| formula | symmetry | functional | result |
|---|---|---|---|
| Ag2ZnGeS4 | Pc | LDA | cell volume 325.7 Å³; number of atoms in the cell 16 |
| CaAg2Al2 | P4/nmm | r2SCAN | cell volume (Z = 2) 206.3 Å³ |
| CaV2O6 (calcium metavanadate) | C2/c | PET-OMAD-S+D3(BJ) (machine-learned potential) | cell volume (36 atoms) 553.8 Å³ |
| AlB2-type lutetium diboride | - | MACE-MPA-0 (a learned potential that was trained on PBE), at its own relaxed structure and not DFT's | cell volume 33.45 Å³; number of formula units Z 1 |
| TmCu5Co4Sn4 | I4/mcm | PBE | cell volume (56 atoms) 884.8 Å³; volume per atom 15.80 Å³ |
| PdNiSn2 | P4mm | PET-OMat-S (machine-learned potential) | cell volume (Z = 1) 73.27 Å³ |
| VPt3S4Se4 | Pm | r2SCAN+D3(BJ) | cell volume 235.0 Å³; number of formula units Z 1; volume per atom 19.59 Å³ |
| Ge6Si5C3 | Cm | PET-OMAD-S (machine-learned potential) | cell volume 461.5 Å³; number of atoms in the cell 28 |
| BiSbOS2 | Cmc2_1 | MACE-MPA-0+D3(BJ) (machine-learned potential) | cell volume 426.5 Å³; number of formula units Z 4; volume per atom 21.33 Å³ |
| V3Mo8 | C2/m | r2SCAN | cell volume 328.5 Å³; number of atoms in the cell 22 |
| B2AsN | P-4m2 | rev-vdW-DF2 | cell volume (Z = 1) 38.66 Å³ |
| VFeB | P-62m | r2SCAN | cell volume (Z = 3) 85.32 Å³ |
| YAlGe | P-62m | OFR2 | cell volume 179.0 Å³; number of atoms in the cell 9; volume per atom 19.88 Å³ |
| Hg2SSe | P4/nmm | SevenNet-l3i5 (machine-learned potential) | cell volume (8 atoms) 186.3 Å³; volume per atom 23.29 Å³ |
| NbC (niobium carbide) | P6_3/mmc | r2SCAN | cell volume 137.3 Å³; number of formula units Z 6; volume per atom 11.44 Å³ |
| GaNbO4 (gallium niobate) | I-4 | PBEsol | cell volume 299.6 Å³; number of atoms in the cell 12 |
| Hf3ZrO8 | C2/m | LAK | cell volume 306.0 Å³; number of formula units Z 2 |
| TaAu | Cmme | HSE06 | cell volume (8 atoms) 140.8 Å³ |
| Sc8AsP5Te2 | Immm | HSEsol | cell volume 635.7 Å³; number of atoms in the cell 32 |
| LuYHg2 | Fm-3m | r2SCAN | cell volume (Z = 4) 393.1 Å³ |
| Ge2N2O | Cmc2_1 | SevenNet-0 (machine-learned potential) | cell volume 286.1 Å³; number of formula units Z 4 |
| SnGeS4 | I-4 | r2SCAN | cell volume 318.2 Å³; number of atoms in the cell 12 |
| PdNi3GeSi3 | Pm | PBEsol | cell volume 102.8 Å³; number of atoms in the cell 8 |
| ordered Sn0.25Si0.75O2 | Fmm2 | SevenNet-l3i5 (machine-learned potential) | cell volume 974.8 Å³; number of atoms in the cell 48; volume per atom 20.31 Å³ |
| Ba2PSbO6 | Fm-3m | r2SCAN | cell volume (Z = 4) 527.8 Å³ |
| Ca2TiO4 | I4/mmm | PBEsol+U | cell volume (14 atoms) 174.2 Å³ |
| Rh3Al | P6_3/mmc | PBEsol | cell volume 108.1 Å³; number of formula units Z 2; volume per atom 13.51 Å³ |
| Rb2Nb4V2O13 | C2/m | PBE+U | cell volume (42 atoms) 625.0 Å³; volume per atom 14.88 Å³ |
| RuO2 (ruthenium dioxide) | P4_2/mnm | LDA | cell volume 60.73 Å³; number of formula units Z 2 |
| Ti3Cr2 | R-3m | r2SCAN | cell volume (hexagonal axes, 15 atoms) 218.0 Å³ |
| Ba8PtO2 | C2/m | r2SCAN | cell volume 931.5 Å³; number of atoms in the cell 22; volume per atom 42.34 Å³ |
| Ba2CdO3 | Immm | SCAN+rVV10 | cell volume (Z = 2) 216.2 Å³ |